r2SCAN run on Ni4AgAl5 (P4/mmm), (110) surface, 4.1 Å film finished: surface energy = 1.60 J/m²